Simulation summary

LaIn3S6 (space group P21/m) was studied in r2SCAN meta-GGA, where its RMS atomic displacement (La, a axis, 298 K) equals 0.092 Å, its RMS atomic displacement (La, b axis, 298 K) equals 0.077 Å, its rms vibrational amplitude of lanthanum in the c direction at 298 K equals 0.097 Å, its RMS atomic displacement (In, a axis, 298 K) equals 0.109 Å, its RMS atomic displacement (In, b axis, 298 K) equals 0.098 Å and its rms vibrational amplitude of indium in the c direction at 298 K equals 0.126 Å.

CsCN5 (space group P21/c, No. 14) was studied in r2SCAN meta-GGA, where its RMS atomic displacement (N, a axis, 298 K) equals 0.151 Å, its RMS atomic displacement (N, b axis, 298 K) equals 0.153 Å and its rms vibrational amplitude of nitrogen in the c direction at 298 K equals 0.160 Å.